DFT results

Sb8Se3S9 (P-1), electrons by HSE => Seebeck coefficient (1e+18 cm⁻³ doping, 300 K) -518 uV/K, Seebeck coefficient (1e+19 cm⁻³ doping, 300 K) -322 uV/K, Seebeck coefficient (1e+20 cm⁻³ doping, 300 K) -140 uV/K, Seebeck coefficient (1e+21 cm⁻³ doping, 300 K) -16 uV/K
AlBaSiH (No. 156), positive charge carriers (holes) by r2SCAN+SOC (remark: The undoped crystal's own electrons and holes change the coefficient by 10 μV/K or more up to 10¹⁹ per cm³ at 900 K, and the second set's often at heavier doping and lower temperature too. Those values hang on the gap, and on giving electrons and holes the same relaxation time. r2SCAN usually makes a gap too narrow. HSE06 gives these bands a gap of 1.18 eV) => Seebeck coefficient (1e+18 cm⁻³ doping, 300 K) 511 uV/K, Seebeck coefficient (1e+19 cm⁻³ doping, 300 K) 316 uV/K, Seebeck coefficient (1e+20 cm⁻³ doping, 300 K) 144 uV/K, Seebeck coefficient (1e+21 cm⁻³ doping, 300 K) 67 uV/K
WZnO4 (No. 15), positive charge carriers (holes) by HSE06+SOC => Seebeck coefficient (1e+18 cm⁻³ doping, 300 K) 630 uV/K, Seebeck coefficient (1e+19 cm⁻³ doping, 300 K) 432 uV/K, Seebeck coefficient (1e+20 cm⁻³ doping, 300 K) 241 uV/K, Seebeck coefficient (1e+21 cm⁻³ doping, 300 K) 87 uV/K
SnCs2As2 (No. 72), positive charge carriers (holes) by r2SCAN+SOC (remark: The undoped crystal's own electrons and holes change the coefficient by 10 μV/K or more up to 10¹⁸ per cm³ at 900 K, and the second set's often at heavier doping and lower temperature too. Those values hang on the gap, and on giving electrons and holes the same relaxation time. r2SCAN usually makes a gap too narrow. HSE06 gives these bands a gap of 1.68 eV) => Seebeck coefficient (1e+18 cm⁻³ doping, 300 K) 501 uV/K, Seebeck coefficient (1e+19 cm⁻³ doping, 300 K) 305 uV/K, Seebeck coefficient (1e+20 cm⁻³ doping, 300 K) 131 uV/K, Seebeck coefficient (1e+21 cm⁻³ doping, 300 K) 52 uV/K
orthorhombic As2O5, negative charge carriers (e⁻) by HSE06+SOC => Seebeck coefficient (1e+18 cm⁻³ doping, 300 K) -375 uV/K, Seebeck coefficient (1e+19 cm⁻³ doping, 300 K) -188 uV/K, Seebeck coefficient (1e+20 cm⁻³ doping, 300 K) -56 uV/K
beta-SrNH, negative charge carriers (e⁻) by r2SCAN+SOC => Seebeck coefficient (1e+18 cm⁻³ doping, 300 K) -516 uV/K, Seebeck coefficient (1e+19 cm⁻³ doping, 300 K) -321 uV/K, Seebeck coefficient (1e+20 cm⁻³ doping, 300 K) -148 uV/K, Seebeck coefficient (1e+21 cm⁻³ doping, 300 K) -41 uV/K
Co5Ta4As5 (No. 82), negative charge carriers (e⁻) by HSE06+SOC => Seebeck coefficient (1e+18 cm⁻³ doping, 300 K) -682 uV/K, Seebeck coefficient (1e+19 cm⁻³ doping, 300 K) -484 uV/K, Seebeck coefficient (1e+20 cm⁻³ doping, 300 K) -287 uV/K, Seebeck coefficient (1e+21 cm⁻³ doping, 300 K) -103 uV/K
stannite-type ZnCu2SiSe4, positive charge carriers (holes) by r2SCAN+SOC (remark: The undoped crystal's own electrons and holes change the coefficient by 10 μV/K or more up to 10¹⁸ per cm³ at 900 K, and the second set's often at heavier doping and lower temperature too. Those values hang on the gap, and on giving electrons and holes the same relaxation time. r2SCAN usually makes a gap too narrow. HSE06 gives these bands a gap of 1.50 eV) => Seebeck coefficient (1e+18 cm⁻³ doping, 300 K) 511 uV/K, Seebeck coefficient (1e+19 cm⁻³ doping, 300 K) 321 uV/K, Seebeck coefficient (1e+20 cm⁻³ doping, 300 K) 160 uV/K, Seebeck coefficient (1e+21 cm⁻³ doping, 300 K) 71 uV/K
FeSe2 (Pa-3), electrons by r2SCAN+SOC (remark: The undoped crystal's own electrons and holes change the coefficient by 10 μV/K or more up to 10¹⁹ per cm³ at 600 K and up to 10¹⁹ at 900 K, and the second set's often at heavier doping and lower temperature too. Those values hang on the gap, and on giving electrons and holes the same relaxation time. r2SCAN usually makes a gap too narrow. HSE06 gives these bands a gap of 1.55 eV) => Seebeck coefficient (1e+18 cm⁻³ doping, 300 K) -352 uV/K, Seebeck coefficient (1e+19 cm⁻³ doping, 300 K) -168 uV/K, Seebeck coefficient (1e+20 cm⁻³ doping, 300 K) -51 uV/K
half-Heusler SnCoTa, negative charge carriers (e⁻) by r2SCAN+SOC (remark: The undoped crystal's own electrons and holes change the coefficient by 10 μV/K or more up to 10¹⁸ per cm³ at 900 K, and the second set's often at heavier doping and lower temperature too. Those values hang on the gap, and on giving electrons and holes the same relaxation time. HSE06 gives these bands a gap of 1.44 eV) => Seebeck coefficient (1e+18 cm⁻³ doping, 300 K) -602 uV/K, Seebeck coefficient (1e+19 cm⁻³ doping, 300 K) -405 uV/K, Seebeck coefficient (1e+20 cm⁻³ doping, 300 K) -215 uV/K, Seebeck coefficient (1e+21 cm⁻³ doping, 300 K) -75 uV/K
ordered HfSe0.5S1.5 (No. 164), negative charge carriers (e⁻) by HSE06+SOC => Seebeck coefficient (1e+18 cm⁻³ doping, 300 K) -431 uV/K, Seebeck coefficient (1e+19 cm⁻³ doping, 300 K) -240 uV/K, Seebeck coefficient (1e+20 cm⁻³ doping, 300 K) -99 uV/K, Seebeck coefficient (1e+21 cm⁻³ doping, 300 K) -73 uV/K
Ba4BiInO8 (Cmmm), holes by HSE06+SOC => Seebeck coefficient (1e+18 cm⁻³ doping, 300 K) 628 uV/K, Seebeck coefficient (1e+19 cm⁻³ doping, 300 K) 430 uV/K, Seebeck coefficient (1e+20 cm⁻³ doping, 300 K) 236 uV/K, Seebeck coefficient (1e+21 cm⁻³ doping, 300 K) 70 uV/K